InTiCu6 in Pmm2, no. 25, 1 + 1 superlattice | r2SCAN | theoretical band gap 0.00 eV
HfCo8 in I4/mmm | r2SCAN | theoretical band gap 0.00 eV
SnLa2SrO6 in R3, no. 146, -1% biaxial strain in the (0001) plane | DD-PBE0 | theoretical band gap 5.70 eV
C5H12N2O in P21/c, no. 14 | r²SCAN+rVV10 | theoretical band gap 5.39 eV
ZnSnO3 in R32 | r2SCAN | theoretical band gap 1.76 eV; vs measured: ZnSnO3 (phase not stated): band gap = 3.5 eV (1e+20 carriers per cm³)
NiHfGe in Pnma, no. 62 | r2SCAN | theoretical band gap 0.00 eV
Mg4Ca2AsP3 in P-3m1, no. 164 | r²SCAN+rVV10 | theoretical band gap 1.67 eV
HfSrSb2 (11-20) surface in R-3m, no. 166, 8.4 Å film | r2SCAN | theoretical band gap 0.36 eV